Simulation summary

Task: estimate the CHGNet 0.3.0 (machine-learned potential) result for rhombohedral PtFe (R-3m, rhombohedral).
Answer: volume of the conventional unit cell (hexagonal axes, Z = 3) 83.00 Å³

Q: What does SevenNet-0 (machine-learned potential) give for tetragonal Zr2CuH2 (I4/mmm, tetragonal)?
A: The unit-cell volume is 126.4 Å³ and the number of formula units Z is 2.

Q: What does r2SCAN give for delafossite AgInO2?
A: The unit cell volume (hexagonal axes) is 177.0 Å³ and the number of atoms in the cell is 12.

Task: estimate the PBE result for tetragonal Ta2VO6 (P-42_1m, tetragonal).
Answer: unit cell volume 211.0 Å³, number of atoms in the cell 18 and volume per atom 11.72 Å³

Q: What does PBEsol give for orthorhombic SrCaMgPAs (Cmc2_1, orthorhombic)?
A: The cell volume (20 atoms) is 506.4 Å³ and the volume per atom is 25.32 Å³.

Q: What does r²SCAN+rVV10 give for rhombohedral TlCrSe2 (R3m, rhombohedral)?
A: The volume of the unit cell (hexagonal axes) is 277.3 Å³, the number of atoms in the cell is 12 and the volume per atom is 23.11 Å³.

Task: estimate the LDA result for AgCuHgPbTe4 (I-4).
Answer: unit cell volume 499.7 Å³ and number of atoms in the cell 16

Q: What does r2SCAN give for orthorhombic La4NiIr3 (Pmm2, orthorhombic)?
A: The cell volume (8 atoms) is 190.5 Å³.